cesium gadolinium sulfate in No. 155
functional: DFT-r2SCAN
Gd local moment: 6.87 μ_B

sodium vanadium chloride (Na5V3Cl12) in No. 189
functional: r2SCAN+U
V local moment: 2.27 μ_B

cobalt nickel boride (CoNiB) in No. 43
functional: DFT-r2SCAN
Co local moment: 0.36 μ_B
Ni local moment: 0.18 μ_B
B local moment: -0.03 μ_B

yttrium manganese carbide (YMnC2) in No. 63
functional: DFT-r2SCAN
Y local moment: -0.06 μ_B
Mn local moment: 1.95 μ_B
C local moment: -0.04 μ_B

barium europium cobalt oxide (BaEu2CoO5) in No. 71
functional: r2SCAN+U
Eu local moment: 6.08 μ_B
Co local moment: 2.31 μ_B

AgNi2Cl6 in P-31m
functional: r2SCAN+U
Ag local moment: -0.28 μ_B
Ni local moment: 1.61 μ_B

BaVSeS2 in Amm2
functional: DFT-r2SCAN
V local moment: 1.23 μ_B
Se local moment: -0.14 μ_B

C10H8CuN10 in P21/c
functional: r2SCAN+rVV10
Cu local moment: 0.68 μ_B

KLi3Fe(C2O4)3 in No. 15
functional: r2SCAN+U
Fe local moment: 3.50 μ_B

Mn-Co-Zn compound Mn2CoZn in No. 99
functional: DFT-r2SCAN
Co local moment: 1.53 μ_B

manganese iron tin nitride (Mn2FeSnN) in No. 123
functional: DFT-r2SCAN
Fe local moment: 2.44 μ_B
N local moment: 0.03 μ_B

Rb2NpF7 in C2/c
functional: r2SCAN+U
Np local moment: 1.79 μ_B

rubidium copper nickel fluoride (Rb3Cu2NiF9) in No. 164
functional: r2SCAN+U
Cu local moment: 0.75 μ_B
Ni local moment: -1.72 μ_B

MnSi4P4 in P1
functional: DFT-r2SCAN
Mn local moment: 1.34 μ_B

MnFe3Sn2(PO4)6 in R3
functional: r2SCAN+U
Mn local moment: 4.12 μ_B

PaMnAsO in No. 129
functional: DFT-r2SCAN
Pa local moment: -0.40 μ_B
Mn local moment: 3.52 μ_B